Computed values

At the r2SCAN level, Sr2Ag3AuIn4 (P-4m2) shows a principal EFG component V_zz at the Sr site of 0.92 ×10²¹ V/m², a Sr quadrupolar asymmetry parameter η_Q of 0.08, an absolute value of eQV_zz/h at the strontium nucleus of 6.81 MHz and a highest nuclear quadrupole resonance frequency of strontium of 1.13 MHz.

At the r2SCAN level, Li₂AcBS₄ (I4̄2m) shows an energy above the ground-state hull of 27 meV atom⁻¹, a crystal binding energy relative to isolated atoms of 4.63 eV per atom, a density of 4.16 g/cc and a heat of formation with spin-orbit effects included of -1.538 eV per atom.